{"formula": "Co6MoTi", "sg": "P-6m2", "case": "at 8 gigapascals", "xc": "LAK", "average DOS within approximately ±0.2 eV of the Fermi level [states/eV per atom]": 0.696}
{"formula": "orthorhombic ZnSb", "sg": "Pbca", "case": "O on Sb's site, in the growth that favours it most", "xc": "r2SCAN with HSE06 band edges", "formation energy E_f of the defect with charge +1 for a Fermi level at the top of the valence band [eV]": 2.44, "formation energy E_f of the defect with charge 0 for a Fermi level at the top of the valence band [eV]": 2.36, "formation energy E_f of the defect with charge -1 for a Fermi level at the top of the valence band [eV]": 2.37, "formation energy E_f of the defect with charge -2 for a Fermi level at the top of the valence band [eV]": 2.38, "formation energy E_f of the defect with charge -3 for a Fermi level at the top of the valence band [eV]": 2.42}
{"formula": "LuSbO4", "sg": "P2/c", "xc": "SevenNet-l3i5 (machine-learned potential)", "heat of formation [eV per atom]": -2.42}
{"formula": "Na3Ag2AuF6", "sg": "C2/m", "xc": "WC", "remark": "doubtful: it includes the strain energy of another functional's geometry", "heat of formation [eV per atom]": -1.78}
{"formula": "Al8La3Ca", "sg": "P3m1", "xc": "r²SCAN", "unscreened plasma frequency [eV]": 2.94, "rms band velocity at the Fermi level [×10⁵ m/s]": 3.76, "ρ_0 × λ [×10⁻¹⁶ Ω m²]": 23.4, "smallest principal plasma frequency [eV]": 2.92, "plasma frequency along the direction where it is highest [eV]": 2.98, "ρλ product along the best axis [×10⁻¹⁶ Ω m²]": 22.6}
{"formula": "Al2Mg2Ca", "sg": "I4/mmm", "xc": "r²SCAN", "density of states at the Fermi level [per eV per atom]": 0.47}
{"formula": "Ga2Co4Y2Ca", "sg": "C2/m", "xc": "r²SCAN", "m(Ca) [μ_B]": -0.06, "m(Y) [μ_B]": -0.12}
{"formula": "SrTeS2", "sg": "C2/c", "case": "hole carriers", "xc": "HSE06+SOC", "thermopower S with 1e+18 carriers/cm³ at 600 K [μV K⁻¹]": 765, "thermopower S with 1e+19 carriers/cm³ at 600 K [μV K⁻¹]": 567, "thermopower S with 1e+20 carriers/cm³ at 600 K [μV K⁻¹]": 368, "thermopower S with 1e+21 carriers/cm³ at 600 K [μV K⁻¹]": 168}
{"formula": "BiCs3F7", "sg": "Cm", "xc": "r2SCAN shifted to the HSE06 gap", "zero-frequency electronic refractive index": 1.55, "electronic dielectric constant": 2.41, "589 nm refractive index": 1.58, "Δn (long-wavelength limit)": 0.018}
{"formula": "PdTi3N", "sg": "Pm-3m", "xc": "r²SCAN", "ε_2 at 0.5 eV excluding the intraband (Drude) term": 19, "ε_2 at 0.75 eV excluding the intraband (Drude) term": 31, "ε_2 at 1 eV excluding the intraband (Drude) term": 29, "ε_2 at 1.25 eV excluding the intraband (Drude) term": 22, "ε_2 at 1.5 eV excluding the intraband (Drude) term": 27, "ε_2 at 2 eV excluding the intraband (Drude) term": 18}
{"formula": "Bi2AsSe", "sg": "P2/c", "xc": "r2SCAN+rVV10", "mean Bi Bader volume [Å3]": 27.0, "mean As Bader volume [Å3]": 26.9, "mean Se Bader volume [Å3]": 28.5}
{"formula": "Cr3GaMn2O8", "sg": "R-3m", "xc": "r2SCAN+U", "saturation magnetization [T]": 0.077}
{"formula": "SrCs2F4", "sg": "I4/mmm", "xc": "HSE06+BSE", "ground-state direct-exciton binding energy [eV]": 1.375, "energy of the lowest optically active exciton [eV]": 6.245, "index of refraction n at a wavelength of 589 nm accounting for electron-hole attraction": 1.571}
{"formula": "PbCdGe2Cl8", "sg": "P-1", "xc": "r2SCAN+rVV10 shifted to the HSE06 gap", "zero-frequency electronic refractive index": 2.02, "electronic dielectric constant": 4.09, "589 nm refractive index": 2.10, "Δn (long-wavelength limit)": 0.068, "refractive-index anisotropy at 589 nm": 0.080, "Abbe number V_d": 19}
{"formula": "Al0.9375Ga0.0625As–AlP0.75Sb0.25 heterointerface, coherently strained to (110)-oriented GaAs", "xc": "HSE06+SOC", "band offset CBM(AlP0.75Sb0.25) − CBM(Al0.9375Ga0.0625As) [eV]": -0.243, "band offset VBM(Al0.9375Ga0.0625As) − VBM(AlP0.75Sb0.25) [eV]": -0.182, "calculated E_g(Al0.9375Ga0.0625As) [eV]": 1.964, "calculated E_g(AlP0.75Sb0.25) [eV]": 1.540}
{"formula": "Hf2ScCaON3", "sg": "P4/nmm", "xc": "r²SCAN", "heat of formation [eV per atom]": -2.29}
{"formula": "ScGeNbO6", "sg": "P-1", "xc": "r²SCAN", "ρ_calc [g/cm3]": 5.26, "signed distance to the hull of all other phases (positive above) [meV per atom]": 54, "cohesive energy per atom [eV per atom]": 6.28}
{"formula": "FeIrPdGa", "sg": "F-43m", "xc": "PBEsol", "average volume per atom [Å³/atom]": 13.6}
{"formula": "Ca2SrBa3Te6", "sg": "C2/m", "xc": "r2SCAN+rVV10", "rms vibrational amplitude of Ca in the a direction at 298 K [angstrom]": 0.115, "b-axis RMS displacement of Ca at 298 K [angstrom]": 0.118, "rms vibrational amplitude of calcium in the c direction at 298 K [angstrom]": 0.115, "rms vibrational amplitude of Te in the a direction at 298 K [angstrom]": 0.108, "b-axis RMS displacement of Te at 298 K [angstrom]": 0.108, "rms vibrational amplitude of tellurium in the c direction at 298 K [angstrom]": 0.107}
{"formula": "Ru2CuAl3", "sg": "P4/mmm", "xc": "PBEsol+DMFT", "largest lasting magnetic moment of any d shell in the paramagnetic regime [μ_B]": 0.059, "maximum short-time (τ = 0) d-shell moment [μ_B]": 1.355}
{"formula": "Al4IrRhSr2", "sg": "Amm2", "xc": "r²SCAN", "density of states at the Fermi level [per eV per atom]": 0.45}
{"formula": "cristobalite-type BAsO4", "sg": "I-4", "case": "+2.4% biaxial strain in the (110) plane", "xc": "PBEsol", "lowest ω_opt(Γ) (< 0 if imaginary) [cm^-1]": 186.9, "Tr(κ_L)/3 at 300 K [W/(m K)]": 35.17, "lattice contribution to the thermal conductivity normal to the c axis at 300 K [W/(m K)]": 36.30, "lattice contribution to the c-axis thermal conductivity at 300 K [W/(m K)]": 32.92, "isotopically pure lattice thermal conductivity κ_pure at 300 K, averaged over x, y and z [W/(m K)]": 35.25}
{"formula": "Na3As", "sg": "P6_3/mmc", "case": "interstitial H atom (H_i), in the growth environment that most promotes this defect", "xc": "r2SCAN with HSE06 band edges", "formation energy E_f of the defect with charge +1 for a Fermi level at the top of the valence band [eV]": 0.36, "formation energy E_f of the defect with charge 0 for a Fermi level at the top of the valence band [eV]": 1.09, "formation energy E_f of the defect with charge -1 for a Fermi level at the top of the valence band [eV]": 2.05}
{"formula": "Sr2Ti2O5", "sg": "Cc", "xc": "r2SCAN+U", "average Sr Bader charge [e]": 1.59, "average Ti Bader charge [e]": 1.96, "average O Bader charge [e]": -1.42}
{"formula": "K6OCl4", "sg": "R-3c", "xc": "r2SCAN+rVV10 shifted to the HSE06 gap", "direct absorption onset at α = 1 μm⁻¹ [eV]": 3.35, "calculated absorption threshold measured from the band-gap energy [eV]": 0.13, "direct absorption onset at α = 10 μm⁻¹ [eV]": 6.12, "α at 589 nm (direct transitions only) [per μm]": 0.00, "ideal PCE at 0.5 μm absorber thickness (direct transitions only) [%]": 1.7}
{"formula": "Sn2Co4ScGe4", "sg": "I-42m", "xc": "r²SCAN", "density of states at the Fermi level [per eV per atom]": 0.44}
{"formula": "Au2Sc6ON", "sg": "Fm-3m", "xc": "r²SCAN", "bulk modulus [GPa]": 129}
{"formula": "Bi2NiCa", "sg": "P4/nmm", "xc": "r2SCAN+rVV10", "main component V_zz of the EFG tensor at Ca [×10²¹ V/m²]": -0.87, "EFG asymmetry parameter η at the Ca site": 0.00, "Ca quadrupolar coupling constant C_Q (absolute value) [MHz]": 0.862, "position of the highest-frequency peak in the calcium NQR spectrum [MHz]": 0.185, "main component V_zz of the EFG tensor at Ni [×10²¹ V/m²]": 0.88, "EFG asymmetry parameter η at the Ni site": 0.00}
{"formula": "a-(TeO2)0.8(Li2O)0.15(TiO2)0.05", "xc": "r2SCAN+rVV10", "remark": "a learned potential made the glass", "high-frequency dielectric constant": 4.25, "zero-frequency dielectric constant": 22.0}
{"formula": "Ga3FeMn4", "sg": "P-31m", "xc": "r²SCAN", "average volume per atom [Å³/atom]": 14.2}
{"formula": "Zr2MnK2S6", "sg": "C2/m", "xc": "r2SCAN+rVV10", "mean K Bader volume [Å3]": 21.1, "mean Mn Bader volume [Å3]": 11.7, "mean Zr Bader volume [Å3]": 12.3, "mean S Bader volume [Å3]": 30.6}
{"formula": "BiPbLiCl6", "sg": "P-31c", "xc": "r2SCAN shifted to the HSE06 gap+SOC", "zero-frequency electronic refractive index": 2.10, "electronic dielectric constant": 4.40, "589 nm refractive index": 2.22, "Δn (long-wavelength limit)": 0.022, "refractive-index anisotropy at 589 nm": 0.019, "direct absorption onset at α = 1 μm⁻¹ [eV]": 2.81}